Simulation summary

| Crystal | Symmetry | Case | Theory | Remark | Result |
|---|---|---|---|---|---|
| Ca2WN3 | P-1 | at 600 K | DFT-r2SCAN | - | frequency below which heat is carried (50%) 55 cm-1; frequency below which heat is carried (90%) 275 cm-1 |
| C8H14 | #14 | - | r²SCAN+rVV10 | - | mean Bader charge (C) -0.03 e; mean Bader charge (H) 0.02 e |
| B4 ZnO | - | zinc vacancy (V_{Zn}) | DFT-HSE06 | - | transition level above valence band (+2/+1) 0.34 eV; transition level below conduction band (+2/+1) 2.19 eV; transition level above valence band (+1/-1) 0.48 eV; transition level below conduction band (+1/-1) 2.05 eV; transition level above valence band (-1/-2) 1.05 eV; transition level below conduction band (-1/-2) 1.47 eV |
| Ca5Sn4 | C2/m | - | DFT-r2SCAN | metallic, and in good metals electrons carry most of the heat | bulk over shear modulus 1.53; longitudinal sound speed 4.27 km/s; transverse sound speed 2.52 km/s; mean sound speed 2.79 km/s; Debye temperature 265 K; minimum lattice thermal conductivity 0.53 W/(m K) |
| wurtzite BeSe | - | - | r²SCAN + spin-orbit coupling | - | valence split off energy 0.44 eV; valence spin splitting 0.00 meV; conduction spin splitting 0.00 meV |
| glassy Te51Si29In20 | - | - | r²SCAN+rVV10 | a learned potential made the glass | harmonic heat capacity (100 K) 0.179 J/(g K); harmonic heat capacity (150 K) 0.208 J/(g K); harmonic heat capacity (200 K) 0.225 J/(g K); harmonic heat capacity (250 K) 0.235 J/(g K); harmonic heat capacity (300 K) 0.242 J/(g K); harmonic heat capacity (400 K) 0.249 J/(g K) |
| NpK3Cl6 | #148 | - | r²SCAN+rVV10 | - | energy above hull 64 meV/atom; cohesive energy 3.91 eV/atom; density 2.80 g/cm³; formation energy with spin-orbit coupling -2.331 eV/atom |
| Ga4ZnIr | #140 | - | DFT-r2SCAN | - | plasma frequency 4.71 eV; rms Fermi velocity 6.03 ×10⁵ m/s; resistivity times mean free path 14.1 ×10⁻¹⁶ Ω m²; lowest plasma frequency 4.67 eV; highest plasma frequency 4.80 eV; resistivity times mean free path along best axis 13.1 ×10⁻¹⁶ Ω m² |
| PuCa6O8 | #225 | - | DFT-r2SCAN | - | volume 15 Å³ per atom |
| wurtzite GaN | - | cadmium-on-gallium substitution (Cd_{Ga}) | DD-RSH-CAM | - | emission width at 300 K (electron capture at charge 0) 0.44 eV |
| FrSeF6 | #166 | - | DFT-HSE06 | - | sizes of the largest moments within atomic spheres (Se) 0.16 μB; sizes of the largest moments within atomic spheres (F) 0.13 μB |
| ZnCa2Sr | #62 | - | DFT-r2SCAN | - | electrons per atom (filled shells, Zn 3d) 10; band centre from the Fermi level (filled shells, Zn 3d) -7.24 eV |
| PbCo2Sc | #225 | - | DFT-r2SCAN | - | lowest optical phonon at the zone centre (negative if imaginary) 149.6 cm⁻¹ |
| Fe5SrBa4O15 | #123 | - | r²SCAN+U | - | magnetisation 0.76 T; spin polarisation at Fermi level 62 % |
| Cs3ZnCl5 | I4/mcm | - | r²SCAN and r²SCAN+rVV10 | - | static dielectric constant 6 |
| Pd2PtSe4 | Imma | - | DFT-r2SCAN | - | plasma frequency 2.18 eV; rms Fermi velocity 3.33 ×10⁵ m/s; resistivity times mean free path 36.4 ×10⁻¹⁶ Ω m²; lowest plasma frequency 2.09 eV; highest plasma frequency 2.31 eV; resistivity times mean free path along best axis 32.9 ×10⁻¹⁶ Ω m² |
| AgGaSiSe4 | I-4 | Eu on Ag's site | r²SCAN+rVV10 with HSE06 band edges | - | transition level above valence band (+1/-1) 1.97 eV; transition level below conduction band (+1/-1) 0.67 eV |
| PuTl3Rb2O6 | #12 | - | DFT-r2SCAN | - | energy above hull 25 meV/atom; cohesive energy 4.04 eV/atom; density 7.64 g/cm³; formation energy with spin-orbit coupling -1.718 eV/atom |
| Li6TeO6 | #148 | holes | HSE06 + spin-orbit coupling | - | Seebeck coefficient at 900 K (doping 1e+18 per cm³) 875 μV/K; Seebeck coefficient at 900 K (doping 1e+19 per cm³) 677 μV/K; Seebeck coefficient at 900 K (doping 1e+20 per cm³) 478 μV/K; Seebeck coefficient at 900 K (doping 1e+21 per cm³) 278 μV/K |
| InAg2Au3 | #59 | (100)-oriented surface, 7.2 Å slab | DFT-HSE06 | doubtful | work function 4.7 eV |
| Au5Rh2La4 | #10 | - | DFT-r2SCAN | - | nearest neighbours (Rh–Rh) 2.70 Å; nearest neighbours (Rh–Au) 2.72 Å; nearest neighbours (Au–Au) 2.79 Å; nearest neighbours (La–Rh) 2.88 Å |
| Hf4ScSe8 | #166 | - | DFT-r2SCAN | - | states at the Fermi level per eV per atom of its element (Sc 3d) 0.68; states at the Fermi level per eV per atom of its element (Hf 5d) 0.71; states at the Fermi level per eV per atom of its element (Se 4p) 0.086 |
| Al2PBi | #122 | under uniaxial strain of -1.5% in the [001] direction | DFT-PBEsol | - | energy relative to the unstrained cell 0.979 meV/atom; uniaxial stress, positive in tension -0.803 GPa |
| Tl2PbUBr8 | P-1 | - | r²SCAN+U | - | sizes of spin moments (with spin-orbit coupling, U) 1.85 μB; net spin moment (with spin-orbit coupling) 1.90 μB per formula unit |